DFT results

CrIrO4 [Cmmm, orthorhombic], neutral O vacancy
functional: r2SCAN with the RPA's correction
V_O formation energy (RPA-corrected): 3.69 eV